DFT results

Task: estimate the HSE result for Mg6TiO8 (Fm-3m).
Answer: unit cell volume (60 atoms) 596.6 Å³ and volume per atom 9.944 Å³

Task: estimate the r²SCAN result for monoclinic AgBiF5 (C2/c).
Answer: unit cell volume 506.0 Å³ and number of formula units Z 4

Q: What does HSE give for rhombohedral Sc3Ga2Al2N7 (R3m)?
A: The unit cell volume (hexagonal axes, Z = 3) is 413.9 Å³ and the volume per atom is 9.854 Å³.

Task: estimate the LDA result for trigonal Cu2In3 (P-3m1).
Answer: unit cell volume (Z = 1) 92.03 Å³

Q: What does r²SCAN give for orthorhombic Ba5AlRh2O11 (Pnma)?
A: The unit cell volume (Z = 4) is 1195 Å³.

Task: estimate the r2SCAN+rVV10 result for rhombohedral Ba3Ir2O9 (R-3m).
Answer: unit cell volume (hexagonal axes, 42 atoms) 577.5 Å³ and volume per atom 13.75 Å³

Task: estimate the r²SCAN result for hexagonal WBe2 (P6_3/mmc).
Answer: unit cell volume 249.4 Å³, number of formula units Z 8 and volume per atom 10.39 Å³

Q: What does GGA-PBEsol give for CoAu2Zn5 (I4/mmm)?
A: The unit cell volume (Z = 2) is 222.7 Å³ and the volume per atom is 13.92 Å³.

Q: What does rVV10 give for TiSnS3Se (Pm)?
A: The unit cell volume is 136.0 Å³ and the number of atoms in the cell is 6.

Task: estimate the r²SCAN result for tetragonal Ni2TiIn (P4/mmm).
Answer: unit cell volume 57.24 Å³ and number of formula units Z 1

Q: What does GGA-PBEsol give for rhombohedral ordered ZnS0.75Te0.25 (R3m)?
A: The unit cell volume (hexagonal axes, 24 atoms) is 509.8 Å³ and the volume per atom is 21.24 Å³.

Task: estimate the r²SCAN result for orthorhombic Sr2OI2 (Ibam).
Answer: unit cell volume (Z = 4) 643.0 Å³

Q: What does PET-OMat-S+D3(BJ) (machine-learned potential) give for MgAl2SeS3 (Cm)?
A: The unit cell volume (14 atoms) is 307.1 Å³ and the volume per atom is 21.94 Å³.

Q: What does r²SCAN give for BaIrSi (P213)?
A: The unit cell volume is 292.9 Å³, the number of formula units Z is 4 and the volume per atom is 24.41 Å³.

Task: estimate the HSE result for In3Al4P4As3 (R3m).
Answer: unit cell volume (hexagonal axes, 42 atoms) 992.9 Å³

Task: estimate the r2SCAN+U+rVV10 result for CsRb2CuCl5 (I422).
Answer: unit cell volume 1097 Å³, number of formula units Z 4 and volume per atom 30.47 Å³